compound; space group; functional; states at the Fermi level [per eV per atom]
TbNi2B2C; I4/mmm; r2SCAN; 0.51
alpha-titanium aluminum carbide 312; -; r2SCAN; 0.28
Ca5Ag4; P2_1/c; r2SCAN; 0.57
Sr7Al13; P-3m1; r2SCAN; 0.43
Ca3Sn13; Amm2; r2SCAN; 0.40
Ni12Sn3Te; P4/mmm; r2SCAN; 0.47
PtAg3; P-6m2; r2SCAN; 0.33
Sr4Ni; Pm-3m; r2SCAN; 0.69